Crystal  Symmetry  Theory  Result
Sc4Ru3Pd  I41/amd  r²SCAN  cell volume V 532.9 Å³; number of atoms in the cell 32; volume per atom 16.65 Å³
Ba2Sn2Ge  C2/m  r²SCAN  volume of the conventional unit cell 686.4 Å³; number of atoms in the cell 20
BaAl2Si2  P-3m1  LDA  cell volume V 115.9 Å³; number of atoms in the cell 5
BiSe (bismuth monoselenide)  Fm-3m  PBE  volume of the conventional unit cell (8 atoms) 233.4 Å³